First-principles data

We ran r²SCAN with spin–orbit coupling on orthorhombic CrMnTa in Imma and found that its magneto-crystalline anisotropy energy density K_MCA is 4.90 MJ/m³ and its magneto-crystalline anisotropy energy E_MCA is 0.84 meV per magnetic atom.
When scheelite GeHfO4 is calculated with DFT-PBE, the C33 is 295 GPa, the C44 is 69.3 GPa and the C66 is 98.1 GPa.
When antifluorite Li2Te ((001) biaxial strain, ε∥ = -1.5%, ε⊥ = 0) is calculated with rev-vdW-DF2, the strain-induced change in total energy is 2.209 meV per atom and the average in-plane stress (tensile positive) is -1.069 GPa.
When rhombohedral CrF6Ga in R-3 (600 K) is calculated with r²SCAN+U, the frequency at 50% cumulative lattice thermal conductivity is 83 1/cm and the frequency at 90% cumulative lattice thermal conductivity is 231 1/cm.
When monoclinic CuFe2Se4 in C2/m is calculated with DFT-r2SCAN, the a-axis lattice constant is 12.93 Å, the unit-cell parameter b is 3.596 Å, the unit-cell edge length c is 6.218 Å, the density ρ is 6.369 g/cm³, the average nearest-neighbor distance is 2.494 Å and the conventional unit cell angle β is 117.6 °.
When rhombohedral AlO6ScZn3 in R3m is calculated with evGW0@r²SCAN, the theoretical direct gap Eg,dir is 4.469 eV.
We ran r²SCAN+rVV10 with HSE06 band edges on hexagonal MoS2(0001) on top of orthorhombic Zr3N4(100) and found that its valence band offset Ev(MoS2) − Ev(Zr3N4) is -0.33 eV and its conduction band offset Ec(MoS2) − Ec(Zr3N4) is -0.84 eV.
When BaAl2S4 in I422 is calculated with HISS (remark: doubtful), the orientationally averaged effective hole mass (harmonic average) is 1.647 mₑ.
When MnAsTe in P21/c is calculated with DFT-HSE06, the theoretical bandgap Eg for a single spin orientation is 1.27 eV.
When Cr5Sn in C2/m (double counting: fixed, bands: pbesol, kelvin: 600) is calculated with PBEsol+DMFT at 600 K with a fixed double counting, the magnetic-ion PDOS normalized to the total DOS at the poorer DMFT gap edge (0 when the gap is absent or determined by a wide band) is 0.00 %.
We ran r²SCAN+rVV10 with HSE06 band edges on cubic BaZrO3(100) on top of orthorhombic SrZrO3(010) and found that its valence band offset Ev(BaZrO3) − Ev(SrZrO3) is 0.37 eV and its conduction band offset Ec(BaZrO3) − Ec(SrZrO3) is -0.25 eV.
When Y2Au2In in P4/mbm is calculated with DFT-r2SCAN, the imaginary part of the interband dielectric function at 0.5 eV is 51, the imaginary part of the interband dielectric function at 0.75 eV is 49, the imaginary part of the interband dielectric function at 1 eV is 39, the imaginary part of the interband dielectric function at 1.25 eV is 28, the imaginary part of the interband dielectric function at 1.5 eV is 23 and the imaginary part of the interband dielectric function at 2 eV is 10.